Crystal & Symmetry & Theory & Result \\
\hline
BiHfSe & No. 12 & r²SCAN+rVV10 & volume of the unit cell 310.3 Å³; number of atoms in the cell 12; volume per atom 25.86 Å³ \\
hafnium germanate & No. 65 & vdW-DF-cx & volume of the unit cell (Z = 2) 131.7 Å³ \\
GaAl$_4$N$_2$As$_3$ & No. 119 & PET-OMat-S (machine-learned potential) & volume of the unit cell 346.4 Å³; number of atoms in the cell 20 \\
antifluorite silver(I) telluride & - & PBE & volume of the unit cell 304.7 Å³; number of atoms in the cell 12 \\
sodium aluminum tetrafluoride & No. 63 & r²SCAN+rVV10 & volume of the unit cell (Z = 4) 279.8 Å³ \\
TaSe2H & R3m & HSE06+D3 & volume of the unit cell (hexagonal axes) 202.7 Å³; number of atoms in the cell 12; volume per atom 16.89 Å³ \\
Ta$_5$NbC$_3$ & No. 157 & r²SCAN+D3(BJ)+SOC & volume of the unit cell (Z = 1) 123.2 Å³ \\
BaNd$_2$FeS$_5$ & No. 140 & r²SCAN & volume of the unit cell (36 atoms) 840.2 Å³ \\
TlIn3S5 & C2/m & r²SCAN+rVV10 & volume of the unit cell (36 atoms) 853.6 Å³; volume per atom 23.71 Å³ \\
Ni9Al2As & P4/mmm & r²SCAN & volume of the unit cell (12 atoms) 132.1 Å³ \\
LiZn$_2$GaSe$_4$ & No. 121 & HSE06 & volume of the unit cell (16 atoms) 370.2 Å³; volume per atom 23.14 Å³ \\
V2Co4PtGeSi4 & I4mm & PET-OMat-S (machine-learned potential) & volume of the unit cell 288.1 Å³; number of atoms in the cell 24 \\